[PET-OMat-S (machine-learned potential)] Sc2PtCu2 (#139): conventional cell volume (10 atoms) = 163.2 Å³
[GGA-PBE] MgZn3O4 (#8): conventional cell volume = 197.5 Å³, number of formula units Z = 2
[r2SCAN+U] Ba2CuWO6 (C2): conventional cell volume (40 atoms) = 559.6 Å³
[r2SCAN+rVV10] Pd2TiTe6 (#12): conventional cell volume = 489.6 Å³, number of atoms in the cell = 18
[GGA-PBEsol] LuScCF2 (#12): conventional cell volume = 257.6 Å³, number of atoms in the cell = 20, volume per atom = 12.88 Å³
[r2SCAN+rVV10] MgAuBr (#164): conventional cell volume = 139.0 Å³, number of atoms in the cell = 6
[HSE] Y2ZrNiCu2Al3 (#38) (remark: doubtful: it relaxed to a cell whose proportions differ from the given one's by over 8%): conventional cell volume (18 atoms) = 324.4 Å³
[PET-OMat-S (machine-learned potential)] Na6MnCl8 (Fm-3m): conventional cell volume (Z = 4) = 1454 Å³, volume per atom = 24.23 Å³